{"formula": "Ni14GaAl", "sg": "P4/mmm", "xc": "r²SCAN", "calculated band gap [eV]": 0.00}
{"formula": "C15H13NO2", "sg": "P-1", "xc": "HSE", "calculated band gap [eV]": 2.22}
{"formula": "tetragonal dimolybdenum nitride", "expt.": "Mo2N (phase not stated): band gap 0 eV (a metal, no gap)", "xc": "HSE", "calculated band gap [eV]": 0.00}
{"formula": "NaGaBr4 (sodium tetrabromogallate)", "sg": "Pnma", "xc": "HSE", "calculated band gap [eV]": 4.78}
{"formula": "Cd24Zn7CrO32", "sg": "Cm", "xc": "HSE", "calculated band gap [eV]": 0.00}
{"formula": "DyPaO4", "sg": "P4/mmm", "xc": "HSE", "remark": "4f levels left out", "calculated band gap [eV]": 4.03}
{"formula": "TeO2 (tellurium dioxide)", "sg": "Fdd2", "case": "uniaxially strained by +1% along [010]", "expt.": "unstrained TeO2 (α, P41212): optical gap 3.75 eV", "xc": "HSE", "calculated band gap [eV]": 4.47}
{"formula": "Cs3CuHg2Cl9", "sg": "P-3m1", "xc": "r²SCAN+rVV10", "calculated band gap [eV]": 0.00}
{"formula": "Cs2Pb2Se3", "sg": "I213", "xc": "G0W0 with spin-orbit coupling", "calculated band gap [eV]": 1.67}
{"formula": "CuRh2Se4", "sg": "Fd-3m", "expt.": "band gap 0 eV (spinel, a metal, no gap)", "xc": "HSE", "calculated band gap [eV]": 0.00}
{"formula": "Li2ThAs2", "sg": "P-3m1", "xc": "HSE", "calculated band gap [eV]": 1.45}
{"formula": "manganese metagermanate ilmenite", "xc": "GW (G0W0 from r²SCAN)", "calculated band gap [eV]": 3.62}
{"formula": "α-silver antimony sulfide", "sg": "C2/c", "case": "-2.4% (100) biaxial strain", "expt.": "unstrained AgSbS2 (miargyrite, C2/c): band gap 1.7 eV", "xc": "HSE06@PBE", "calculated band gap [eV]": 2.09}
{"formula": "ordered MgSe0.75S0.25", "sg": "R3m", "xc": "HSE", "calculated band gap [eV]": 3.69}
{"formula": "NbPd2", "sg": "I4/mmm", "case": "(110) surface, 4.7 Å film", "xc": "LDA (VWN)", "calculated band gap [eV]": 0.00}
{"formula": "Ba3Sc2O5Te", "sg": "P4/mmm", "xc": "HSE", "calculated band gap [eV]": 2.73}